Calculations on orthorhombic Y2CrFe3Co2C2 (Fmmm) with r²SCAN (remark: doubtful: the cell isn't fully relaxed; another spin order may be lower) yield a magnetic moment per formula unit of 9.97 μB.
Calculations on CrB-type ScSi (Cmcm) with r²SCAN yield a net magnetic moment of 0.00 μB per formula unit.